Q: What does vdW-DF2 give for Mn3PtNi4 (space group I4/mmm) (remark: doubtful: it includes the strain energy of another functional's geometry)?
A: The E_f is 0.04 eV/atom.

Task: estimate the r2SCAN+U result for Co1 F9 Mg2 Tl3 (space group P3̄m1).
Answer: E_f -2.79 eV/atom

Q: What does r2SCAN+rVV10 give for Ac7 Ga3 N12 Th1 Zn1 (space group P1̄)?
A: The E_f is -1.23 eV/atom.

Task: estimate the r2SCAN result for Ge1 Mg2 Ni4 Zr1 (space group P4/mmm).
Answer: E_f -0.21 eV/atom